First-principles data

* Au₂GaAl (space group No. 160): DFT-r2SCAN minimum Au–Al interatomic distance 2.64 Å, minimum Au–Ga interatomic distance 2.68 Å
* NiP3 (space group Im-3): DFT-r2SCAN NN P–P separation 2.22 Å, minimum Ni–P interatomic distance 2.28 Å
* MgZn₆Al₂ (space group No. 71): DFT-r2SCAN NN Zn–Zn separation 2.51 Å, minimum Zn–Al interatomic distance 2.63 Å, minimum Mg–Zn interatomic distance 2.82 Å
* Hf₃FeSi₃ (space group No. 12): DFT-r2SCAN minimum Fe–Si interatomic distance 2.25 Å, NN Si–Si separation 2.40 Å, minimum Hf–Si interatomic distance 2.68 Å